DFT results

Within r²SCAN, La8O8Te3Se (space group P4/mmm) is found to have a hole mass (in the ab plane) of 0.43 m_e.
Na$_3$LiTh$_2$S$_6$ (space group C2/m) was studied in r²SCAN, where its hole mass (at 6° from a) equals 2.8 m_e, its hole mass (along b) equals 3.4 m_e and its hole mass (at 6° from the normal to the ab plane) equals 5.1 m_e.
SbP$_4$O$_{12}$ (space group C2/c) was studied in r²SCAN, where its hole mass (at 21° from the normal to the ab plane) equals 18 m_e, its hole mass (along b) equals 40 m_e and its hole mass (along [10−1]) equals 48 m_e.
Fr$_2$PdSe$_2$ (space group Immm) was studied in r2SCAN+rVV10, where its hole mass (along b) equals 0.70 m_e, its hole mass (along a) equals 1.1 m_e and its hole mass (along c) equals 1.3 m_e.
Within r2SCAN+rVV10, SiCl$_4$ (space group P2$_1$/c) is found to have a hole mass (at 2° from [101]) of 6.5 m_e, a hole mass (along b) of 8.3 m_e and a hole mass (along [10−1]) of 8.9 m_e.
La$_6$Ti$_3$S$_{14}$ (space group P3) was studied in r²SCAN, where its hole mass (in the ab plane) equals 33 m_e.
Within r2SCAN+rVV10, CIF$_3$ (space group Cmce) is found to have a hole mass (along a) of 0.89 m_e and a hole mass (along b) of 3.2 m_e.
Within r²SCAN, La$_2$Pr$_2$O$_4$Se$_3$ (space group Amm2) is found to have a hole mass (along a) of 0.22 m_e, a hole mass (along b) of 1.2 m_e and a hole mass (along c) of 7.8 m_e.
K$_3$Sc$_3$HfS$_8$ (space group R-3m) was studied in r²SCAN, where its hole mass (in the ab plane) equals 0.49 m_e and its hole mass (along c) equals 13 m_e.
Within r²SCAN, LiBaClF2 (space group Cmcm) is found to have a hole mass (along c) of 1.5 m_e.
BaB$_2$S$_4$ (space group R-3) was studied in r2SCAN+rVV10, where its hole mass (in the ab plane) equals 1.4 m_e and its hole mass (along c) equals 14 m_e.
Within r2SCAN+rVV10, Rb$_3$Br$_2$Cl (space group Immm) is found to have a hole mass (along b) of 2.2 m_e, a hole mass (along a) of 3.9 m_e and a hole mass (along c) of 7.7 m_e.
SrHg$_4$F$_{10}$ (space group I4/m) was studied in r²SCAN, where its hole mass (in the ab plane) equals 16 m_e and its hole mass (along c) equals 12 m_e.
Within r2SCAN+U+rVV10, Fe$_2$(NH$_3$)$_{10}$OCl$_4$·8NH$_3$ (space group P-1) is found to have a hole mass (at 2° from [110]) of 35 m_e.
Within r2SCAN+U, VPO4 (space group Cc) is found to have a hole mass (at 5° from [10−1]) of 3.1 m_e, a hole mass (along [101]) of 3.3 m_e and a hole mass (along b) of 3.4 m_e.
C$_9$H$_{17}$NO$_3$ (space group P-1) was studied in r2SCAN+rVV10, where its hole mass (at 9° from [101]) equals 8.0 m_e, its hole mass (at 18° from [10−1]) equals 19 m_e and its hole mass (at 9° from the normal to the ac plane) equals 36 m_e.